Compound & Symmetry & Functional & Remark & HSE06 migration energy for three-dimensional vacancy-mediated O diffusion [eV] \\
\hline
Li2HfTeO6 & R3 & HSE06 (on a learned potential's structures, which DFT didn't relax again where its forces were small, with any size correction from that potential's own relaxations, and in HSE06's lattice) & here with no correction for the supercell's size & 1.64 \\